DFT results

| Formula | Space group | Method | Computed E_gap [eV] |
|---|---|---|---|
| CuInSiSe4 | I-4 | MS0 | 1.36 |